{"compound": "CsKCuPO4", "space_group": "P21/c", "method": "DFT (r2SCAN)", "conventional cell volume (32 atoms) [Å³]": 574.7}